Computed values

With r2SCAN+rVV10, we obtain for Ba2Zn2SnAs4 in C2/m a volume-normalized absorption cross section of a small nanosphere in water (400–700 nm) of 12 μm²/μm³ and a volume-normalized absorption cross section of a small nanosphere in water (700–1350 nm) of 4.3 μm²/μm³. Calculations on Au₅Cu₂Si in Cmcm, No. 63 with r2SCAN yield a volume-normalized absorption cross section of a small nanosphere in water (400–700 nm) of 20 μm²/μm³ and a volume-normalized absorption cross section of a small nanosphere in water (700–1350 nm) of 3.3 μm²/μm³. With r2SCAN, we obtain for HfNi2As in P63/mmc a volume-normalized absorption cross section of a small nanosphere in water (400–700 nm) of 11 μm²/μm³ and a volume-normalized absorption cross section of a small nanosphere in water (700–1350 nm) of 5.6 μm²/μm³. With r2SCAN, we obtain for DyCuIn in P-62m a volume-normalized absorption cross section of a small nanosphere in water (400–700 nm) of 16 μm²/μm³ and a volume-normalized absorption cross section of a small nanosphere in water (700–1350 nm) of 5.0 μm²/μm³. With r2SCAN, we obtain for Ag₇O₁₁N in Fmm2, No. 42 a volume-normalized absorption cross section of a small nanosphere in water (400–700 nm) of 25 μm²/μm³ and a volume-normalized absorption cross section of a small nanosphere in water (700–1350 nm) of 10 μm²/μm³. Calculations on Ga₃Au₂PdMg₃ in P6̄2m, No. 189 with r2SCAN yield a volume-normalized absorption cross section of a small nanosphere in water (400–700 nm) of 15 μm²/μm³ and a volume-normalized absorption cross section of a small nanosphere in water (700–1350 nm) of 3.0 μm²/μm³. With r2SCAN, we obtain for IrZrMg in Pnma, No. 62 a volume-normalized absorption cross section of a small nanosphere in water (400–700 nm) of 14 μm²/μm³ and a volume-normalized absorption cross section of a small nanosphere in water (700–1350 nm) of 6.1 μm²/μm³. With r2SCAN, we obtain for In₄PdCa in Pmma, No. 51 a volume-normalized absorption cross section of a small nanosphere in water (400–700 nm) of 11 μm²/μm³ and a volume-normalized absorption cross section of a small nanosphere in water (700–1350 nm) of 2.9 μm²/μm³. Calculations on PdMo₂Nb₃ in P4/mmm, No. 123 with r2SCAN yield a volume-normalized absorption cross section of a small nanosphere in water (400–700 nm) of 10 μm²/μm³ and a volume-normalized absorption cross section of a small nanosphere in water (700–1350 nm) of 2.9 μm²/μm³. Calculations on La3Rh2Ga3 in C2/m with r2SCAN yield a volume-normalized absorption cross section of a small nanosphere in water (400–700 nm) of 17 μm²/μm³ and a volume-normalized absorption cross section of a small nanosphere in water (700–1350 nm) of 5.0 μm²/μm³. With r2SCAN, we obtain for SnIn₂Au₈ in Immm, No. 71 a volume-normalized absorption cross section of a small nanosphere in water (400–700 nm) of 18 μm²/μm³ and a volume-normalized absorption cross section of a small nanosphere in water (700–1350 nm) of 2.5 μm²/μm³. Calculations on Co₆WV in P6̄m2, No. 187 with r2SCAN yield a volume-normalized absorption cross section of a small nanosphere in water (400–700 nm) of 6.1 μm²/μm³ and a volume-normalized absorption cross section of a small nanosphere in water (700–1350 nm) of 1.9 μm²/μm³. Calculations on Pt₅Zr in Cmmm, No. 65 with r2SCAN yield a volume-normalized absorption cross section of a small nanosphere in water (400–700 nm) of 11 μm²/μm³ and a volume-normalized absorption cross section of a small nanosphere in water (700–1350 nm) of 4.9 μm²/μm³. Calculations on Bi₂Pt₃Se₂ in I2₁3, No. 199 with r2SCAN yield a volume-normalized absorption cross section of a small nanosphere in water (400–700 nm) of 15 μm²/μm³ and a volume-normalized absorption cross section of a small nanosphere in water (700–1350 nm) of 5.6 μm²/μm³. Calculations on Al₂ZnPt₈ in C2/m, No. 12 with r2SCAN yield a volume-normalized absorption cross section of a small nanosphere in water (400–700 nm) of 15 μm²/μm³ and a volume-normalized absorption cross section of a small nanosphere in water (700–1350 nm) of 3.9 μm²/μm³. With r2SCAN, we obtain for Pd₂₁Y₂Si₆ in Fm3̄m, No. 225 a volume-normalized absorption cross section of a small nanosphere in water (400–700 nm) of 18 μm²/μm³ and a volume-normalized absorption cross section of a small nanosphere in water (700–1350 nm) of 4.5 μm²/μm³. With r2SCAN, we obtain for AgPd in P6̄m2, No. 187 a volume-normalized absorption cross section of a small nanosphere in water (400–700 nm) of 20 μm²/μm³ and a volume-normalized absorption cross section of a small nanosphere in water (700–1350 nm) of 6.0 μm²/μm³. Calculations on SnSc₂P in R3̄m, No. 166 with r2SCAN yield a volume-normalized absorption cross section of a small nanosphere in water (400–700 nm) of 16 μm²/μm³ and a volume-normalized absorption cross section of a small nanosphere in water (700–1350 nm) of 4.7 μm²/μm³. With r2SCAN, we obtain for Sc3ZrAl2 in P4/mmm a volume-normalized absorption cross section of a small nanosphere in water (400–700 nm) of 15 μm²/μm³ and a volume-normalized absorption cross section of a small nanosphere in water (700–1350 nm) of 4.9 μm²/μm³. Calculations on AlMgCa₃ in Cmcm, No. 63 with r2SCAN yield a volume-normalized absorption cross section of a small nanosphere in water (400–700 nm) of 31 μm²/μm³ and a volume-normalized absorption cross section of a small nanosphere in water (700–1350 nm) of 6.0 μm²/μm³. With r2SCAN, we obtain for Au₄Y₃La in R3̄m, No. 166 a volume-normalized absorption cross section of a small nanosphere in water (400–700 nm) of 31 μm²/μm³ and a volume-normalized absorption cross section of a small nanosphere in water (700–1350 nm) of 6.8 μm²/μm³. Calculations on PdSrSi in P2₁3, No. 198 with r2SCAN yield a volume-normalized absorption cross section of a small nanosphere in water (400–700 nm) of 18 μm²/μm³ and a volume-normalized absorption cross section of a small nanosphere in water (700–1350 nm) of 6.5 μm²/μm³. Calculations on SnAgCu in Immm, No. 71 with r2SCAN yield a volume-normalized absorption cross section of a small nanosphere in water (400–700 nm) of 18 μm²/μm³ and a volume-normalized absorption cross section of a small nanosphere in water (700–1350 nm) of 1.9 μm²/μm³. With r2SCAN, we obtain for Zn₃PtPd₂Mg₃ in P6̄2m, No. 189 a volume-normalized absorption cross section of a small nanosphere in water (400–700 nm) of 24 μm²/μm³ and a volume-normalized absorption cross section of a small nanosphere in water (700–1350 nm) of 4.3 μm²/μm³. Calculations on ErLi₃Sb₂ in P3̄m1, No. 164 with r2SCAN yield a volume-normalized absorption cross section of a small nanosphere in water (400–700 nm) of 9.9 μm²/μm³ and a volume-normalized absorption cross section of a small nanosphere in water (700–1350 nm) of 1.2 μm²/μm³. With r2SCAN, we obtain for InY₃O in P4/nmm, No. 129 a volume-normalized absorption cross section of a small nanosphere in water (400–700 nm) of 23 μm²/μm³ and a volume-normalized absorption cross section of a small nanosphere in water (700–1350 nm) of 5.1 μm²/μm³. Calculations on Ir₂Ni₃ in R3̄m, No. 166 with r2SCAN yield a volume-normalized absorption cross section of a small nanosphere in water (400–700 nm) of 10 μm²/μm³ and a volume-normalized absorption cross section of a small nanosphere in water (700–1350 nm) of 2.8 μm²/μm³. Calculations on V₈C₃N₂ in C2/m, No. 12 with r2SCAN yield a volume-normalized absorption cross section of a small nanosphere in water (400–700 nm) of 13 μm²/μm³ and a volume-normalized absorption cross section of a small nanosphere in water (700–1350 nm) of 4.4 μm²/μm³. Calculations on SrIr2Ga9 in P6/mmm with r2SCAN yield a volume-normalized absorption cross section of a small nanosphere in water (400–700 nm) of 9.3 μm²/μm³ and a volume-normalized absorption cross section of a small nanosphere in water (700–1350 nm) of 2.4 μm²/μm³. Calculations on Nd3TiSb5 in P63/mcm with r2SCAN+rVV10 yield a volume-normalized absorption cross section of a small nanosphere in water (400–700 nm) of 13 μm²/μm³ and a volume-normalized absorption cross section of a small nanosphere in water (700–1350 nm) of 4.5 μm²/μm³. Calculations on Eu₃O₅H₄ in P3̄m1, No. 164 with r2SCAN+rVV10 yield a volume-normalized absorption cross section of a small nanosphere in water (400–700 nm) of 13 μm²/μm³ and a volume-normalized absorption cross section of a small nanosphere in water (700–1350 nm) of 10 μm²/μm³. Calculations on AlPt₆La₂Si in Pmmn, No. 59 with r2SCAN yield a volume-normalized absorption cross section of a small nanosphere in water (400–700 nm) of 18 μm²/μm³ and a volume-normalized absorption cross section of a small nanosphere in water (700–1350 nm) of 5.8 μm²/μm³.